| Compound | Space group | Functional | Result |
|---|---|---|---|
| BaZrPI | R3m | PET-OMAD-S (machine-learned potential) | volume of the unit cell (hexagonal axes, 12 atoms) 332.5 Å³; volume per atom 27.71 Å³ |
| ordered BaSe$_{0.25}$Te$_{0.75}$ | Cmmm | PET-OMAD-S (machine-learned potential) | cell volume 643.2 Å³; number of atoms in the cell 16 |